First-principles data

According to HSE06+SOC, free holes in Ga4SnO7 (space group Pmn21) has a max. power factor/τ (T = 300 K) of 12 ×10¹⁰ W/(m K² s), a max. power factor/τ (T = 600 K) of 19 ×10¹⁰ W/(m K² s) and a max. power factor/τ (T = 900 K) of 19 ×10¹⁰ W/(m K² s).

According to HSE06+SOC, electron carriers in CaSc2Te4 (space group P2/m) has a maximum PF/τ at 300 K with a Seebeck coefficient of at least 100 μV/K in magnitude of 7.0 ×10¹⁰ W/(m K² s).

According to HSE06+SOC, free holes in RbLaW2O8 (space group C2/m) (remark: The holes are so heavy that they may hop rather than move in bands, which the calculation assumes) has a max. power factor/τ (T = 300 K) of 6.6 ×10¹⁰ W/(m K² s), a max. power factor/τ (T = 600 K) of 6.3 ×10¹⁰ W/(m K² s) and a max. power factor/τ (T = 900 K) of 6.6 ×10¹⁰ W/(m K² s).

At the r²SCAN+SOC level, electron carriers in pyrochlore AgSbO3 (remark: The undoped crystal's own electrons and holes change the coefficient by 10 μV/K or more up to 10¹⁸ per cm³ at 900 K, and the second set's often at heavier doping and lower temperature too. Those values hang on the gap, and on giving electrons and holes the same relaxation time. r2SCAN usually makes a gap too narrow. HSE06 gives these bands a gap of 2.00 eV) shows a max. power factor/τ (T = 300 K) of 2.1 ×10¹⁰ W/(m K² s), a max. power factor/τ (T = 600 K) of 5.8 ×10¹⁰ W/(m K² s) and a max. power factor/τ (T = 900 K) of 10 ×10¹⁰ W/(m K² s).

At the r²SCAN+SOC level, electron carriers in LaY3O6 (space group C2) shows a max. power factor/τ (T = 300 K) of 3.1 ×10¹⁰ W/(m K² s), a max. power factor/τ (T = 600 K) of 7.9 ×10¹⁰ W/(m K² s) and a max. power factor/τ (T = 900 K) of 12 ×10¹⁰ W/(m K² s).

At the r²SCAN+SOC level, electron carriers in SrGaGeH (space group P3m1) (remark: The undoped crystal's own electrons and holes change the coefficient by 10 μV/K or more up to 10¹⁸ per cm³ at 900 K, and the second set's often at heavier doping and lower temperature too. Those values hang on the gap, and on giving electrons and holes the same relaxation time. r2SCAN usually makes a gap too narrow. HSE06 gives these bands a gap of 0.97 eV) shows a max. power factor/τ (T = 300 K) of 18 ×10¹⁰ W/(m K² s), a max. power factor/τ (T = 600 K) of 46 ×10¹⁰ W/(m K² s) and a max. power factor/τ (T = 900 K) of 86 ×10¹⁰ W/(m K² s).

At the r²SCAN+SOC level, electrons in AgCuS (space group Pnma) (remark: The undoped crystal's own electrons and holes change the coefficient by 10 μV/K or more up to 10¹⁸ per cm³ at 600 K and up to 10¹⁹ at 900 K, and the second set's often at heavier doping and lower temperature too. Those values hang on the gap, and on giving electrons and holes the same relaxation time. r2SCAN usually makes a gap too narrow) shows a max. power factor/τ (T = 300 K) of 26 ×10¹⁰ W/(m K² s), a max. power factor/τ (T = 600 K) of 61 ×10¹⁰ W/(m K² s) and a max. power factor/τ (T = 900 K) of 87 ×10¹⁰ W/(m K² s).

At the HSE06+SOC level, electron carriers in SiTeS (space group P21/c) shows a max. power factor/τ (T = 300 K) of 16 ×10¹⁰ W/(m K² s), a max. power factor/τ (T = 600 K) of 34 ×10¹⁰ W/(m K² s) and a max. power factor/τ (T = 900 K) of 51 ×10¹⁰ W/(m K² s).

At the HSE06+SOC level, electron carriers in ordered PtSe0.5S0.5 (space group P-4m2) shows a maximum PF/τ at 300 K with a Seebeck coefficient of at least 100 μV/K in magnitude of 11 ×10¹⁰ W/(m K² s).

At the r²SCAN+SOC level, holes in Mo2Se3S (space group P3m1) (remark: The undoped crystal's own electrons and holes change the coefficient by 10 μV/K or more up to 10¹⁹ per cm³ at 900 K, and the second set's often at heavier doping and lower temperature too. Those values hang on the gap, and on giving electrons and holes the same relaxation time. r2SCAN usually makes a gap too narrow. HSE06 gives these bands a gap of 1.19 eV) shows a max. power factor/τ (T = 300 K) of 3.8 ×10¹⁰ W/(m K² s), a max. power factor/τ (T = 600 K) of 13 ×10¹⁰ W/(m K² s) and a max. power factor/τ (T = 900 K) of 27 ×10¹⁰ W/(m K² s).

At the HSE06+SOC level, electrons in MgSnF4 (space group P-1) shows a max. power factor/τ (T = 300 K) of 24 ×10¹⁰ W/(m K² s), a max. power factor/τ (T = 600 K) of 47 ×10¹⁰ W/(m K² s) and a max. power factor/τ (T = 900 K) of 59 ×10¹⁰ W/(m K² s).

According to HSE06, free holes in ErCl3 (space group C2/m) has a max. power factor/τ (T = 300 K) of 8.3 ×10¹⁰ W/(m K² s), a max. power factor/τ (T = 600 K) of 16 ×10¹⁰ W/(m K² s) and a max. power factor/τ (T = 900 K) of 22 ×10¹⁰ W/(m K² s).

According to HSE06+SOC, free holes in ordered CdSnAs0.5P1.5 (space group C2) has a max. power factor/τ (T = 300 K) of 10 ×10¹⁰ W/(m K² s), a max. power factor/τ (T = 600 K) of 35 ×10¹⁰ W/(m K² s) and a max. power factor/τ (T = 900 K) of 63 ×10¹⁰ W/(m K² s).

According to HSE06+SOC, free holes in cubic double perovskite Sr2AlTaO6 has a max. power factor/τ (T = 300 K) of 32 ×10¹⁰ W/(m K² s), a max. power factor/τ (T = 600 K) of 68 ×10¹⁰ W/(m K² s) and a max. power factor/τ (T = 900 K) of 91 ×10¹⁰ W/(m K² s).

At the HSE06+SOC level, free holes in K3BAs2 (space group C2/c) shows a maximum PF/τ at 300 K with a Seebeck coefficient of at least 100 μV/K in magnitude of 4.3 ×10¹⁰ W/(m K² s).

According to HSE06+SOC, holes in La2Sn2O7 (space group Fd-3m) has a max. power factor/τ (T = 300 K) of 19 ×10¹⁰ W/(m K² s), a max. power factor/τ (T = 600 K) of 39 ×10¹⁰ W/(m K² s) and a max. power factor/τ (T = 900 K) of 45 ×10¹⁰ W/(m K² s).